DFT results

When Rb2LaOsO6 [Fm-3m] is calculated with r2SCAN meta-GGA, the nearest-neighbour Os–O distance is 1.88 Å, the nearest-neighbour La–O distance is 2.40 Å and the nearest-neighbour Rb–O distance is 3.04 Å.
We ran r2SCAN meta-GGA on CaNi2AsN [#63] and found that its 3d orbital population per Ni atom (occupied states) is 8.7, its centre of gravity of the occupied Ni 3d states with respect to the Fermi energy is -2.55 eV, its 4s orbital population per As atom (occupied states) is 1.7, its centre of gravity of the occupied As 4s states with respect to the Fermi energy is -12.33 eV, its 4p orbital population per As atom (occupied states) is 4.0 and its centre of gravity of the occupied As 4p states with respect to the Fermi energy is -4.55 eV.
We ran r2SCAN meta-GGA on CaNiIrGa2 [#119] and found that its ρλ along the worst axis is 15.0 ×10⁻¹⁶ Ω m².
We ran r2SCAN+rVV10 on MoSeS on MoSSe and found that its binding energy per unit area is 17.59 meV/Å^2, its interlayer distance is 3.489 Å and its interface dipole is 0.071 eV.